According to DFT (r2SCAN), double perovskite Ba2LuRuO6 (temp. 300 K) has a phonon thermal conductivity (κph) of 7.6 W m-1 K-1, a lattice thermal conductivity without isotope scattering of 7.6 W m-1 K-1, a lattice thermal conductivity at a crystallite size of 100 nm of 5.2 W m-1 K-1, a lattice thermal diffusivity (D_lat) of 3.1 mm²/s, an isochoric heat capacity per unit volume of 2.41 MJ/(m³ K) and an anharmonic phonon linewidth as a percentage of phonon frequency (weighted by heat capacity) of 1.6. At the DFT (r2SCAN) level, CdZn3S4 (P-43m) (at 600 K) shows a phonon thermal conductivity (κph) of 6.2 W m-1 K-1, a lattice thermal conductivity without isotope scattering of 6.3 W m-1 K-1, a lattice thermal conductivity at a crystallite size of 100 nm of 3.2 W m-1 K-1, a lattice thermal diffusivity (D_lat) of 3.2 mm²/s, an isochoric heat capacity per unit volume of 1.93 MJ/(m³ K) and an anharmonic phonon linewidth as a percentage of phonon frequency (weighted by heat capacity) of 3.4. According to r²SCAN+rVV10, InAl4Sb5 (Imm2) (temp. 600 K) has an a-axis lattice thermal conductivity of 10 W m-1 K-1, a κL along b of 7.1 W m-1 K-1 and a LTC along the c-axis of 8.0 W m-1 K-1. According to r²SCAN+rVV10, IrAsS4 (C2/m) (temp. 300 K) has a phonon thermal conductivity (κph) of 24 W m-1 K-1, a lattice thermal conductivity without isotope scattering of 24 W m-1 K-1, a lattice thermal conductivity at a crystallite size of 100 nm of 13 W m-1 K-1, a lattice thermal diffusivity (D_lat) of 13 mm²/s, an isochoric heat capacity per unit volume of 1.89 MJ/(m³ K) and an anharmonic phonon linewidth as a percentage of phonon frequency (weighted by heat capacity) of 0.64. According to DFT (r2SCAN), BaB2S4 (P21/c) (temp. 300 K) has an a-axis lattice thermal conductivity of 1.7 W m-1 K-1, a κL along b of 2.3 W m-1 K-1 and a LTC along the c-axis of 3.1 W m-1 K-1. According to r²SCAN+U, BiFeO4 (I41md) (temp. 300 K) has an a-axis lattice thermal conductivity of 10 W m-1 K-1, a κL along b of 10 W m-1 K-1 and a LTC along the c-axis of 13 W m-1 K-1. At the r²SCAN+U level, Ba4Mn2O7 (Cmce) (temp. 300 K) shows an a-axis lattice thermal conductivity of 4.3 W m-1 K-1, a κL along b of 5.2 W m-1 K-1 and a LTC along the c-axis of 5.3 W m-1 K-1. At the r²SCAN+rVV10 level, NbOI3 (C2) (temp. 300 K) shows an a-axis lattice thermal conductivity of 0.44 W m-1 K-1, a κL along b of 7.5 W m-1 K-1 and a LTC along the c-axis of 0.46 W m-1 K-1.